formula & space group & theory & remark & result \\
\hline
orthorhombic Mn4InAl & Cmmm, no. 65 & PET-OMat-S (machine-learned potential) & - & unit cell volume 157.3 Å³; number of formula units Z 2; volume per atom 13.11 Å³ \\
PdPtFeTe6 & P312 & DFT-PBEsol & - & volume of the conventional unit cell 209.7 Å³; number of formula units Z 1; volume per atom 23.30 Å³ \\
orthorhombic V2MoO8 & Pmn21, no. 31 & r2SCAN+U & - & unit cell volume 290.0 Å³; number of atoms in the cell 22 \\
MgSc2Ni & P4/mmm & PET-OMat-S (machine-learned potential) & - & unit-cell volume (Z = 1) 79.09 Å³ \\
SrSiSn3 & Fmm2 & PET-OMAD-S (machine-learned potential) & - & unit cell volume 549.0 Å³; number of formula units Z 4; volume per atom 27.45 Å³ \\
trigonal LaErLi2Si2 & P-3m1, no. 164 & PET-OMat-S (machine-learned potential) & - & unit cell volume (6 atoms) 126.2 Å³ \\
monoclinic SrSn2Te3 & C2/m, no. 12 & MACE-MPA-0 (machine-learned potential) & - & unit cell volume (Z = 2) 419.1 Å³ \\
tetragonal NbVMo2 & P4/mmm, no. 123 & DFT (r2SCAN) & - & unit-cell volume 62.09 Å³; number of atoms in the cell 4 \\
tetragonal SnCu & P4/nmm, no. 129 & PET-OMat-S (machine-learned potential) & - & volume of the unit cell 76.94 Å³; number of atoms in the cell 4; volume per atom 19.23 Å³ \\
hexagonal Y3Sc3CoNi2 & P-62m, no. 189 & DFT (r2SCAN) & - & cell volume V 188.8 Å³; number of formula units Z 1 \\
MgSc3Ir2 & P4/mmm & vdW-DF-cx & - & cell volume V 113.8 Å³; number of atoms in the cell 6 \\
CaGeO3 perovskite & Pnma, no. 62 & optB88-vdW & - & unit-cell volume (Z = 4) 213.2 Å³ \\
In2S & Pn-3m & PET-OMAD-S (machine-learned potential) & - & cell volume (Z = 2) 220.3 Å³ \\
triclinic CdMn2(P2O7)2 & P-1, no. 2 & r2SCAN+U & - & unit cell volume (Z = 1) 249.1 Å³ \\
orthorhombic Hg2ZnTeS2 & Cmc21, no. 36 & r2SCAN+rVV10 & - & unit cell volume (24 atoms) 626.4 Å³; volume per atom 26.10 Å³ \\
orthorhombic FeRh2Al8 & Immm, no. 71 & DFT (r2SCAN) & not the ground state & volume of the conventional unit cell 320.2 Å³; number of atoms in the cell 22 \\
rhombohedral Pd3S2 & R32, no. 155 & DFT (r2SCAN) & - & conventional cell volume (hexagonal axes) 257.6 Å³; number of atoms in the cell 15 \\
paraelectric SbSI & - & SevenNet-l3i5+D3(BJ) (machine-learned potential) & - & unit cell volume (Z = 4) 347.0 Å³ \\
monoclinic Sn2STe & Cm, no. 8 & DFT-PBE & - & cell volume V 235.9 Å³; number of formula units Z 2 \\
orthorhombic AuCuSn2 & Imm2, no. 44 & DFT (LDA) & - & cell volume V 317.4 Å³; number of atoms in the cell 16 \\
hexagonal PuZrB4 & P6/mmm, no. 191 & DFT (r2SCAN) & - & volume of the unit cell (Z = 1) 66.54 Å³; volume per atom 11.09 Å³ \\
tetragonal Zr2N & I41/amd, no. 141 & DFT-PBEsol & - & cell volume 192.0 Å³; number of atoms in the cell 12 \\
Hf4N3 & I4/mmm & PET-OMat-S (machine-learned potential) & - & unit-cell volume (14 atoms) 185.8 Å³ \\
orthorhombic LiMgInO3 & Imm2, no. 44 & DFT (r2SCAN) & - & unit-cell volume 122.7 Å³; number of formula units Z 2 \\